Calculated properties

r2SCAN gives K3DySi2O7 (space group P63/mcm) a m_e* (DOS) of 0.57 m_e, a N_C (300 K) of 1.1e+19 cm⁻³, an energy separation to the next conduction band of 0.53 eV, an effective mass of a hole (m*_h) of 2.2 m_e, a valence-band density-of-states effective mass of 2.5 m_e and a N_v at 300 K of 1e+20 cm⁻³.
r2SCAN gives K2RuO2F4 (space group C2/m) a m_e* (DOS) of 14 m_e, a N_C (300 K) of 1.4e+21 cm⁻³, an energy separation to the next conduction band of 0.05 eV, an effective mass of a hole (m*_h) of 12 m_e, a valence-band density-of-states effective mass of 23 m_e and a N_v at 300 K of 2.7e+21 cm⁻³.
r2SCAN gives CeZr2N4 (space group R-3m) a m_e* (DOS) of 13 m_e, a N_C (300 K) of 1.1e+21 cm⁻³, an energy separation to the next conduction band of 0.15 eV, an effective mass of a hole (m*_h) of 0.77 m_e, a valence-band density-of-states effective mass of 0.72 m_e and a N_v at 300 K of 1.5e+19 cm⁻³.
r2SCAN gives Ca3MgS4 (space group P4/mmm) a m_e* (DOS) of 0.77 m_e, a N_C (300 K) of 1.7e+19 cm⁻³, an energy separation to the next conduction band of 0.56 eV, an effective mass of a hole (m*_h) of 0.98 m_e, a valence-band density-of-states effective mass of 1.5 m_e and a N_v at 300 K of 4.7e+19 cm⁻³.
r2SCAN predicts that CsKHfO3 (space group Cmcm) has a m_e* (DOS) of 0.45 m_e, a N_C (300 K) of 7.7e+18 cm⁻³, an energy separation to the next conduction band of 1.13 eV, an effective mass of a hole (m*_h) of 2.7 m_e, a valence-band density-of-states effective mass of 5.2 m_e and a N_v at 300 K of 2.9e+20 cm⁻³.
r2SCAN gives NaSr4F10 (space group C2/m) a m_e* (DOS) of 10 m_e, a N_C (300 K) of 8e+20 cm⁻³, an effective mass of a hole (m*_h) of 7.3 m_e, a valence-band density-of-states effective mass of 7.2 m_e, a N_v at 300 K of 4.8e+20 cm⁻³ and a VB1–VB2 splitting in the spin channel of the VBM of 0.00 eV.
r2SCAN gives Cu2ZnSiSe3S (space group Cm) a m_e* (DOS) of 0.16 m_e, a N_C (300 K) of 1.6e+18 cm⁻³, an energy separation to the next conduction band of 0.86 eV, an effective mass of a hole (m*_h) of 0.78 m_e, a valence-band density-of-states effective mass of 1.3 m_e and a N_v at 300 K of 3.8e+19 cm⁻³.
r2SCAN+rVV10 gives BiHgI (space group C2/m) a m_e* (DOS) of 0.15 m_e, a N_C (300 K) of 1.4e+18 cm⁻³, an energy separation to the next conduction band of 1.09 eV, an effective mass of a hole (m*_h) of 0.71 m_e, a valence-band density-of-states effective mass of 0.98 m_e and a N_v at 300 K of 2.5e+19 cm⁻³.
r2SCAN+rVV10 predicts that BaSb2S4 (space group P21/c) has a m_e* (DOS) of 1.5 m_e, a N_C (300 K) of 4.8e+19 cm⁻³, an energy separation to the next conduction band of 0.00 eV, an effective mass of a hole (m*_h) of 1.8 m_e, a valence-band density-of-states effective mass of 2.7 m_e and a N_v at 300 K of 1.1e+20 cm⁻³.
r2SCAN+rVV10 gives C14H13NO2 (space group P-1) a m_e* (DOS) of 5.3 m_e, a N_C (300 K) of 3e+20 cm⁻³, an energy separation to the next conduction band of 0.35 eV, an effective mass of a hole (m*_h) of 5.6 m_e, a valence-band density-of-states effective mass of 9.4 m_e and a N_v at 300 K of 7.2e+20 cm⁻³.
r2SCAN+rVV10 predicts that HgBr2·H2O (space group Cmc2_1) has a m_e* (DOS) of 0.56 m_e, a N_C (300 K) of 1e+19 cm⁻³, an energy separation to the next conduction band of 0.77 eV, an effective mass of a hole (m*_h) of 2.1 m_e, a valence-band density-of-states effective mass of 3.0 m_e and a N_v at 300 K of 1.3e+20 cm⁻³.
r2SCAN+rVV10 predicts that CuIn5Te8 (space group C2) has a m_e* (DOS) of 0.15 m_e, a N_C (300 K) of 1.5e+18 cm⁻³, an energy separation to the next conduction band of 0.52 eV, an effective mass of a hole (m*_h) of 0.55 m_e, a valence-band density-of-states effective mass of 0.94 m_e and a N_v at 300 K of 2.3e+19 cm⁻³.